| compound | symmetry | system | functional | remark | result |
|---|---|---|---|---|---|
| Na7TaO6 | R3 | - | HSE06 hybrid DFT | - | calculated minimum direct band gap 4.436 eV |
| BaPdO3 | P63mc | - | HSE06 hybrid DFT | - | calculated band gap 3.5 eV |
| antipolar orthorhombic ZrO₂ | - | - | r2SCAN meta-GGA | - | electron polaron coupling constant α 2.87; polaronic binding energy of a conduction electron 250 meV; polaron mass for electrons 3.7 m_e; hole–LO-phonon Fröhlich coupling αh 3.72; polaron binding energy for holes 328 meV; polaron-renormalised hole mass 7.4 m_e |
| HfZrO₄(001) [P2₁]/ZrN(100) [Fm-3m] interface | - | - | r2SCAN+rVV10 | carriers leaked into the film; this method missed its lab check | film's through-thickness static dielectric constant κ 19.9 |
| Cs₂PbCl₂Br₂ | I4/mmm, tetragonal | (100) surface plane, 8.4 Å film | HSE06 hybrid DFT | - | surface ionisation energy 5.9 eV |
| Ag₅Pb₂O₆ | P-31m, trigonal | (0001) surface plane, terminated by half a layer of Pb, with 3 O beneath | r2SCAN meta-GGA | - | E_vac − EF 4.8 eV |
| CsInI₃ | R-3, rhombohedral | -0.75% biaxial strain in the (0001) plane | r2SCAN meta-GGA | - | calculated band gap 0.0 eV |
| Mn₂CoAl | F-43m, cubic | - | r2SCAN meta-GGA | - | on-site magnetic moment m_Co 1.47 μ_B |
| Rh₃Ag₂In | P4/mmm, tetragonal | - | PBEsol+SOC | - | net magnetic moment μ 0.2 μ_B/atom |
| chalcopyrite AgGaS₂ | I-42d, tetragonal | +3% biaxial strain in the (110) plane, other dimensions held | DFT (PBEsol) | - | strain energy 17.88 meV atom⁻¹; avg. in-plane stress (+ = tension) 4.258 GPa |
| ZnTiV(PO₄)₃ | Cc, monoclinic | - | r2SCAN+U | - | Nv at 300 K 2.4e+20 cm^-3; valence-band separation Ev1 − Ev2 within the VBM spin channel 0.02 eV; energy offset to the valence-band maximum of the other spin channel 1.89 eV |
| Mn₂Pd₄GaSb | R-3m, rhombohedral | - | r2SCAN meta-GGA | - | free-carrier plasma energy without interband screening 5.00 eV; lowest of the three principal unscreened plasma energies 4.26 eV; lowest volume plasmon energy Ep 13.16 eV; LSPR quality factor −ε′/ε″ (λ = 633 nm) 0.31; solar-weighted absorptance of an optically thick sample 39 %; light transmittance τv of a 10 nm layer 43 % |